| formula | symmetry | case | method | remark | result |
|---|---|---|---|---|---|
| RbAlF$_{4}$ | P4/mmm, tetragonal | positive charge carriers (holes) | r2SCAN with spin–orbit coupling | The holes are so heavy that they may hop rather than move in bands, which the calculation assumes | Seebeck coefficient (1e+18 cm⁻³ doping, 600 K) 874 uV/K; Seebeck coefficient (1e+19 cm⁻³ doping, 600 K) 676 uV/K; Seebeck coefficient (1e+20 cm⁻³ doping, 600 K) 477 uV/K; Seebeck coefficient (1e+21 cm⁻³ doping, 600 K) 280 uV/K |
| ErAlGe | Cmcm, orthorhombic | mobile electrons | r2SCAN with spin–orbit coupling | The undoped crystal's own electrons and holes change the coefficient by 10 μV/K or more up to 10²¹ per cm³ at 300 K, up to 10²¹ at 600 K and up to 10²¹ at 900 K, and the second set's often at heavier doping and lower temperature too. Those values, of which some even have their sign reversed, hang on the overlap, and on giving electrons and holes the same relaxation time. r2SCAN can close a real gap | Seebeck coefficient (1e+18 cm⁻³ doping, 600 K) 11 uV/K; Seebeck coefficient (1e+19 cm⁻³ doping, 600 K) 11 uV/K; Seebeck coefficient (1e+20 cm⁻³ doping, 600 K) 11 uV/K; Seebeck coefficient (1e+21 cm⁻³ doping, 600 K) 9 uV/K |
| Sc$_{2}$O$_{2}$Se | P6$_{3}$/mmc, hexagonal | mobile electrons | HSE06 with spin–orbit coupling | - | Seebeck coefficient (1e+18 cm⁻³ doping, 600 K) -603 uV/K; Seebeck coefficient (1e+19 cm⁻³ doping, 600 K) -405 uV/K; Seebeck coefficient (1e+20 cm⁻³ doping, 600 K) -215 uV/K; Seebeck coefficient (1e+21 cm⁻³ doping, 600 K) -68 uV/K |
| Zn$_{2}$MoO$_{4}$(TeO$_{3}$) | P2$_{1}$, monoclinic | mobile electrons | HSE06 with spin–orbit coupling | - | Seebeck coefficient (1e+18 cm⁻³ doping, 600 K) -739 uV/K; Seebeck coefficient (1e+19 cm⁻³ doping, 600 K) -541 uV/K; Seebeck coefficient (1e+20 cm⁻³ doping, 600 K) -345 uV/K; Seebeck coefficient (1e+21 cm⁻³ doping, 600 K) -166 uV/K |
| delafossite AgInO$_{2}$ | - | mobile electrons | r2SCAN with spin–orbit coupling | The undoped crystal's own electrons and holes change the coefficient by 10 μV/K or more up to 10¹⁹ per cm³ at 900 K, and the second set's often at heavier doping and lower temperature too. Those values hang on the gap, and on giving electrons and holes the same relaxation time. r2SCAN usually makes a gap too narrow. HSE06 gives these bands a gap of 1.61 eV | Seebeck coefficient (1e+18 cm⁻³ doping, 600 K) -432 uV/K; Seebeck coefficient (1e+19 cm⁻³ doping, 600 K) -247 uV/K; Seebeck coefficient (1e+20 cm⁻³ doping, 600 K) -90 uV/K |
| Tl$_{2}$CS$_{3}$ | C2/c, monoclinic | positive charge carriers (holes) | r2SCAN with spin–orbit coupling | - | Seebeck coefficient (1e+18 cm⁻³ doping, 600 K) 769 uV/K; Seebeck coefficient (1e+19 cm⁻³ doping, 600 K) 571 uV/K; Seebeck coefficient (1e+20 cm⁻³ doping, 600 K) 374 uV/K; Seebeck coefficient (1e+21 cm⁻³ doping, 600 K) 183 uV/K |
| Sc$_{2}$VO$_{4}$(AsO$_{4}$) | I-4m2, tetragonal | positive charge carriers (holes) | HSE06 with spin–orbit coupling | - | Seebeck coefficient (1e+18 cm⁻³ doping, 600 K) 772 uV/K; Seebeck coefficient (1e+19 cm⁻³ doping, 600 K) 574 uV/K; Seebeck coefficient (1e+20 cm⁻³ doping, 600 K) 378 uV/K; Seebeck coefficient (1e+21 cm⁻³ doping, 600 K) 197 uV/K |